Computed values

At the r²SCAN level, AuRh2Mg3Y3 [P-62m] shows an elastic modulus c11 of 115 GPa, an elastic modulus c12 of 62.6 GPa, an elastic modulus c13 of 69.0 GPa, an elastic modulus c33 of 114 GPa and an elastic modulus c44 of 37.0 GPa.
According to r²SCAN, SrMg2Pd [Cmcm] has an elastic modulus c44 of 18.8 GPa, an elastic modulus c55 of 20.0 GPa and an elastic modulus c66 of 24.6 GPa.
According to r²SCAN, Au4GaSn2Sb [P2/m] (remark: elastically unstable) has an elastic modulus c44 of 36.8 GPa, an elastic modulus c55 of 30.4 GPa, an elastic modulus c66 of 13.0 GPa, an elastic modulus c15 of -24.2 GPa, an elastic modulus c25 of 21.9 GPa and an elastic modulus c35 of -1.0 GPa.
According to r²SCAN, EuSi [Cmcm] has an elastic modulus c44 of 26.8 GPa, an elastic modulus c55 of 60.6 GPa and an elastic modulus c66 of 31.4 GPa.
According to r²SCAN, Zn4PtPd2 [Cmmm] has an elastic modulus c11 of 179 GPa, an elastic modulus c12 of 128 GPa, an elastic modulus c13 of 120 GPa, an elastic modulus c22 of 241 GPa, an elastic modulus c23 of 75.0 GPa and an elastic modulus c33 of 203 GPa.
According to r²SCAN, RhSm [Pm-3m] has an elastic modulus c11 of 135 GPa, an elastic modulus c12 of 97.0 GPa and an elastic modulus c44 of 27.1 GPa.
At the r²SCAN level, BiBa2TeO6 [Fm-3m] shows an elastic modulus c11 of 242 GPa, an elastic modulus c12 of 67.2 GPa and an elastic modulus c44 of 43.6 GPa.
At the r²SCAN+rVV10 level, Al2Y5Sb2 [Cmce] shows an elastic modulus c44 of 34.0 GPa, an elastic modulus c55 of 44.6 GPa and an elastic modulus c66 of 15.9 GPa.